Calculations on AgCd2AlSe4 (silver cadmium aluminum selenide) (space group P1, #1) (P1 atomic arrangement with 58% mixed pairs) with DFT-HSE06 yield an energy per atom referenced to the Cm atomic arrangement of -11.02 meV per atom. Calculations on Co2NiIr2Al5 intermetallic (space group P-1, #2) (P-1-ordered) with DFT-HSE06 (remark: doubtful: it includes the strain energy of another functional's geometry) yield an energy per atom referenced to the Cm atomic arrangement of 95.28 meV per atom.